Calculated properties

compound	space group	method	remark	result
Ca2FeBiO6	C2/m	PET-OMat-S (machine-learned potential)	not the ground state	unit-cell volume 260.2 Å³; number of formula units Z 2; volume per atom 13.01 Å³
NbVNi6	Pmm2	DFT-r2SCAN	-	unit-cell volume (Z = 1) 91.76 Å³
ilmenite-type zinc metagermanate	R-3	DFT-HSE06	-	unit-cell volume (hexagonal axes, 30 atoms) 296.4 Å³
Pt2SeS	P4/mmm	DFT-r2SCAN	-	unit-cell volume 67.99 Å³; number of formula units Z 1; volume per atom 17.00 Å³
LiY2RuO6	C2/m	SevenNet-l3i5 (machine-learned potential)	-	unit-cell volume 238.4 Å³; number of formula units Z 2; volume per atom 11.92 Å³
Cd3ZnS2Se2	P3m1	DFT-PBEsol	-	unit-cell volume (8 atoms) 200.1 Å³; volume per atom 25.02 Å³
TiV2NbO8	C222	DFT-r2SCAN	-	unit-cell volume (Z = 2) 279.9 Å³; volume per atom 11.66 Å³
MnCo2Pb	Fm-3m	HSEsol	doubtful	unit-cell volume (16 atoms) 244.9 Å³; volume per atom 15.30 Å³
LaAl4	I4/mmm	PET-MAD-S 1.6 (machine-learned potential)	-	unit-cell volume (10 atoms) 209.9 Å³; volume per atom 20.99 Å³
CaNiGeSi2	I4mm	DFT-r2SCAN	-	unit-cell volume (Z = 2) 165.9 Å³
CuSbSe2	R3m	DFT-PBE	-	unit-cell volume (hexagonal axes, 12 atoms) 318.4 Å³
ordered BaScAgTe2.5Se0.5	Amm2	DFT-r2SCAN	-	unit-cell volume (24 atoms) 719.6 Å³; volume per atom 29.98 Å³
LiMgMn2Ge2	P4mm	DFT-r2SCAN	-	unit-cell volume 102.8 Å³; number of formula units Z 1
Zn2PF	R-3m	DFT-PBEsol	-	unit-cell volume (hexagonal axes, 12 atoms) 175.4 Å³; volume per atom 14.62 Å³
TaNb2Ru9	P-3m1	SevenNet-0 (machine-learned potential)	-	unit-cell volume 179.0 Å³; number of atoms in the cell 12; volume per atom 14.91 Å³
Mg6CdZnO8	P4/mmm	DFT-r2SCAN	-	unit-cell volume 159.9 Å³; number of formula units Z 1
La3TiAl2O9	Cmmm	DFT-r2SCAN	-	unit-cell volume 340.0 Å³; number of formula units Z 2
Ga3AlAs3Bi	R3m	GFN1-xTB (tight binding)	-	unit-cell volume (hexagonal axes) 640.3 Å³; number of formula units Z 3
KPbBi	P63mc	r²SCAN+rVV10	-	unit-cell volume 233.4 Å³; number of formula units Z 2
NbMoS2Se2	R3m	rev-vdW-DF2	-	unit-cell volume (hexagonal axes, 18 atoms) 359.7 Å³
Ti2Co2Al	P4/mbm	DFT-PBEsol	-	unit-cell volume (10 atoms) 133.2 Å³; volume per atom 13.32 Å³
rock-salt YbSe	Fm-3m	DFT-r2SCAN	-	unit-cell volume (8 atoms) 196.0 Å³
Sc2GeO5	Cmc21	DFT-r2SCAN	-	unit-cell volume (Z = 4) 384.5 Å³
η2-AlCu	C2/m	PET-OMAD-S (machine-learned potential)	-	unit-cell volume 272.0 Å³; number of formula units Z 10; volume per atom 13.60 Å³
Pb4SiGe3	P3m1	DFT-HSE06	-	unit-cell volume 249.1 Å³; number of formula units Z 1
Ag2MnO2	C2/m	r²SCAN+rVV10	-	unit-cell volume 129.8 Å³; number of atoms in the cell 10; volume per atom 12.98 Å³
Ga2ScB3N6	P3m1	PET-OMAD-S (machine-learned potential)	-	unit-cell volume (Z = 1) 107.2 Å³
CsK2OCl	P4/mbm	GAM	-	unit-cell volume (Z = 2) 316.6 Å³; volume per atom 31.66 Å³
CaSeO4 (calcium selenate)	P6422	DFT-r2SCAN	-	unit-cell volume (Z = 3) 295.0 Å³
Zr2CN	R-3m	DFT-PBEsol	-	unit-cell volume (hexagonal axes, Z = 3) 147.5 Å³
ordered ZnSe0.5Te0.5	P-4m2	DFT-PBEsol	-	unit-cell volume 100.5 Å³; number of atoms in the cell 4
HgSe (mercuric selenide)	P63/mmc	DFT-r2SCAN	-	unit-cell volume (Z = 2) 117.8 Å³